At the LDA level, Ge₃SiSn₂ (P3m1) shows a volume of the conventional unit cell (6 atoms) of 152.4 Å³.
According to PBEsol, Fe₇Mn (Cmmm) has a unit-cell volume (16 atoms) of 172.7 Å³.
At the r2SCAN level, Ge₂ScW (Pnma) shows a volume of the conventional unit cell of 829.9 Å³, a number of atoms in the cell of 48 and a volume per atom of 17.29 Å³.
According to r²SCAN+U, Ca2AgCoF8 (Cmmm) has a unit cell volume of 347.8 Å³ and a number of atoms in the cell of 24.
According to PBEsol, NbRu5 (Cmmm) has a conventional cell volume (12 atoms) of 168.6 Å³.
At the PBE level, rocksalt titanium mononitride (Fm3̄m) shows a unit cell volume (8 atoms) of 76.62 Å³ and a volume per atom of 9.578 Å³.
At the rVV10 level, Se₂VZn (P4̄m2) shows a cell volume (4 atoms) of 91.92 Å³ and a volume per atom of 22.98 Å³.
According to r2SCAN, AgSc₂Zr (P4/mmm) has a volume of the unit cell of 87.44 Å³ and a number of atoms in the cell of 4.
At the PET-MAD-S 1.6 (machine-learned potential) level, GeIn₂ (Fm3̄m) shows a unit cell volume of 318.1 Å³ and a number of formula units Z of 4.
At the PET-MAD-S 1.6 (machine-learned potential) level, Sn5ZnSe3Te3 (P3m1) shows a unit cell volume of 429.2 Å³ and a number of formula units Z of 1.
At the MACE-MPA-0 (machine-learned potential) level, HgNa₄P₂ (R3̄m) shows a unit cell volume (hexagonal axes, Z = 3) of 548.0 Å³ and a volume per atom of 26.09 Å³.
According to SevenNet-l3i5 (machine-learned potential), HgNa₂O₂ (I4/mmm) has a unit-cell volume of 163.4 Å³ and a number of atoms in the cell of 10.